First-principles data

C9H13N5O6 (P-1) by r²SCAN+rVV10 shifted to the HSE06 gap → onset of direct absorption at 1 per μm 3.20 eV, calculated onset above band gap 0.16 eV, onset of direct absorption at 10 per μm 3.21 eV, direct absorption at 589 nm 0.00 per μm, efficiency of an ideal solar cell 0.5 μm thick by direct absorption 2.6 %
NaLiMn2Br6 (R3) by r²SCAN+U+rVV10 shifted to the HSE06 gap → onset of direct absorption at 1 per μm 5.00 eV, calculated onset above band gap 0.27 eV, onset of direct absorption at 10 per μm 5.15 eV, direct absorption at 589 nm 0.00 per μm, efficiency of an ideal solar cell 0.5 μm thick by direct absorption 0.0 %
C7H14BrNO (P-1) by r²SCAN+rVV10 shifted to the HSE06 gap → onset of direct absorption at 1 per μm 5.26 eV, calculated onset above band gap 0.07 eV, onset of direct absorption at 10 per μm 5.42 eV, direct absorption at 589 nm 0.00 per μm, efficiency of an ideal solar cell 0.5 μm thick by direct absorption 0.0 %
Ba3In2(PO4)4 (P21/c) by r²SCAN shifted to the HSE06 gap → onset of direct absorption at 1 per μm 6.70 eV, calculated onset above band gap 0.81 eV, onset of direct absorption at 10 per μm 7.35 eV, direct absorption at 589 nm 0.00 per μm, efficiency of an ideal solar cell 0.5 μm thick by direct absorption 0.0 %
Cs2SbF5 (Cmcm) by r²SCAN shifted to the HSE06 gap → onset of direct absorption at 1 per μm 6.23 eV, calculated onset above band gap 0.07 eV, onset of direct absorption at 10 per μm 6.35 eV, direct absorption at 589 nm 0.00 per μm, efficiency of an ideal solar cell 0.5 μm thick by direct absorption 0.0 %
Li3CuSe2 (Ibam) by r²SCAN shifted to the HSE06 gap → onset of direct absorption at 1 per μm 3.65 eV, calculated onset above band gap 0.53 eV, onset of direct absorption at 10 per μm 4.14 eV, direct absorption at 589 nm 0.00 per μm, efficiency of an ideal solar cell 0.5 μm thick by direct absorption 1.1 %
AlOF (P21/c) by r²SCAN shifted to the HSE06 gap → onset of direct absorption at 1 per μm 7.67 eV, calculated onset above band gap 0.52 eV, onset of direct absorption at 10 per μm 8.73 eV, direct absorption at 589 nm 0.00 per μm, efficiency of an ideal solar cell 0.5 μm thick by direct absorption 0.0 %
NaHgBrF2 (P21/m) by r²SCAN+rVV10 shifted to the HSE06 gap → onset of direct absorption at 1 per μm 3.69 eV, calculated onset above band gap 0.16 eV, onset of direct absorption at 10 per μm 4.34 eV, direct absorption at 589 nm 0.00 per μm, efficiency of an ideal solar cell 0.5 μm thick by direct absorption 0.6 %
KLaCdO3 (P21/m) by r²SCAN shifted to the HSE06 gap → onset of direct absorption at 1 per μm 4.12 eV, calculated onset above band gap 0.39 eV, onset of direct absorption at 10 per μm 4.65 eV, direct absorption at 589 nm 0.00 per μm, efficiency of an ideal solar cell 0.5 μm thick by direct absorption 0.0 %
ZrTiO4 (Cmmm) by r²SCAN shifted to the HSE06 gap → onset of direct absorption at 1 per μm 4.37 eV, calculated onset above band gap 0.68 eV, onset of direct absorption at 10 per μm 4.66 eV, direct absorption at 589 nm 0.00 per μm, efficiency of an ideal solar cell 0.5 μm thick by direct absorption 0.0 %
Rb3Y2(BO3)3 (Pna21) by r²SCAN shifted to the HSE06 gap → onset of direct absorption at 1 per μm 6.63 eV, calculated onset above band gap 0.67 eV, onset of direct absorption at 10 per μm 7.26 eV, direct absorption at 589 nm 0.00 per μm, efficiency of an ideal solar cell 0.5 μm thick by direct absorption 0.0 %
Pb6B10O21 (P-1) by r²SCAN shifted to the HSE06 gap → onset of direct absorption at 1 per μm 4.86 eV, calculated onset above band gap 0.51 eV, onset of direct absorption at 10 per μm 5.34 eV, direct absorption at 589 nm 0.00 per μm, efficiency of an ideal solar cell 0.5 μm thick by direct absorption 0.0 %
KMnNpCl6 (P-31c) by r²SCAN+U+rVV10 shifted to the HSE06 gap → onset of direct absorption at 1 per μm 3.90 eV, calculated onset above band gap 0.14 eV, onset of direct absorption at 10 per μm 4.84 eV, direct absorption at 589 nm 0.00 per μm, efficiency of an ideal solar cell 0.5 μm thick by direct absorption 0.1 %
EuGdV2O8 (I-4m2) by r²SCAN shifted to the HSE06 gap → onset of direct absorption at 1 per μm 3.46 eV, calculated onset above band gap 0.00 eV, onset of direct absorption at 10 per μm 6.68 eV, direct absorption at 589 nm 0.00 per μm, efficiency of an ideal solar cell 0.5 μm thick by direct absorption 1.4 %
FrLu3F10 (P3m1) by r²SCAN shifted to the HSE06 gap → onset of direct absorption at 1 per μm 9.12 eV, calculated onset above band gap 0.22 eV, onset of direct absorption at 10 per μm 10.55 eV, direct absorption at 589 nm 0.00 per μm, efficiency of an ideal solar cell 0.5 μm thick by direct absorption 0.0 %
GdTmAg2O4 (P-3m1) by r²SCAN shifted to the HSE06 gap (remark: 4f levels left out) → onset of direct absorption at 1 per μm 4.52 eV, calculated onset above band gap 0.77 eV, onset of direct absorption at 10 per μm 4.58 eV, direct absorption at 589 nm 0.00 per μm, efficiency of an ideal solar cell 0.5 μm thick by direct absorption 0.0 %